Computed values

When CsAlF4 (space group Pnma) is calculated with DFT (r2SCAN), the mean net atomic charge of Cs from Bader analysis is 0.94 e, the mean net atomic charge of Al from Bader analysis is 2.64 e and the mean net atomic charge of F from Bader analysis is -0.90 e.
We ran DFT (r2SCAN) on tetragonal V₃CrFe₂ (space group #123) and found that its mean net atomic charge of V from Bader analysis is 0.67 e, its mean net atomic charge of Cr from Bader analysis is -0.39 e and its mean net atomic charge of Fe from Bader analysis is -0.82 e.